1. Na2PdC2 [P-3m1]: r2SCAN Fröhlich coupling constant α_h 1.7, electron Fröhlich coupling constant 0.75
2. W3MoS8 [P-6m2]: r2SCAN Fröhlich coupling constant α_h 0.0049, electron Fröhlich coupling constant 0.0060